According to r2SCAN, cubic Th₃PbO₈ in I4̄3m, cubic has a cell volume of 1379 Å³ and a number of atoms in the cell of 96.
At the r2SCAN+D4 level, CNF5 in P1 shows a unit cell volume (Z = 1) of 89.25 Å³ and a volume per atom of 12.75 Å³.
At the PBEsol level, trigonal SnSrTeO₆ in P312, trigonal shows a cell volume V (Z = 1) of 131.6 Å³.
At the PBE level, rhombohedral Al₄PAsSb₂ in R3m, rhombohedral shows a unit cell volume (hexagonal axes) of 625.3 Å³, a number of formula units Z of 3 and a volume per atom of 26.05 Å³.